DFT results

When Ti5Co4Ag (space group P4/mmm) is calculated with DFT-PBEsol, the cell volume is 134.3 Å³ and the number of atoms in the cell is 10.

When Ba3Ho2WO9 (space group P-3m1) is calculated with DFT-r2SCAN, the unit cell volume is 230.7 Å³ and the number of formula units Z is 1.

We ran r²SCAN+D3(BJ) on CuSnO2 (space group P4mm) and found that its conventional cell volume is 63.47 Å³ and its number of formula units Z is 1.

We ran DFT-PBEsol on Ca2TiSnO6 (space group Pmm2) and found that its unit cell volume is 125.7 Å³ and its number of formula units Z is 1.